Computed values

DFT-r2SCAN run on BaCoRuO5 in P42/mmc finished: largest altermagnetic splitting between spin-up and spin-down bands = 0.57 eV, mean altermagnetic spin-splitting energy ⟨ΔE⟩ = 0.142 eV, altermagnetic (AM) stabilisation energy ΔE = min(E_non-AM) − min(EAM) = 6.6 meV per magnetic atom